Compound; Symmetry; Method; Result
Al₃PAs₂; P3m1, No. 156; LDA; "volume of the unit cell 129.5 Å³; number of formula units Z 1; volume per atom 21.59 Å³"
Ca6HfSe8; Fm-3m; MACE-MPA-0 (machine-learned potential); "volume of the unit cell (Z = 4) 1671 Å³; volume per atom 27.85 Å³"
In2AlGaSe4; Pm; PBEsol; "volume of the unit cell 189.7 Å³; number of atoms in the cell 8"
Li8WO6; R-3; LDA; "volume of the unit cell (hexagonal axes, Z = 3) 371.0 Å³; volume per atom 8.244 Å³"